Calculated properties

| crystal | space group | theory | smallest direct quasiparticle gap from G0W0 on top of HSE06 [eV] | minimum direct gap minus fundamental gap (G0W0 on HSE06) [eV] |
|---|---|---|---|---|
| scheelite-type barium tungsten oxide | I41/a | G₀W₀@HSE06 | 7.73 | 0.06 |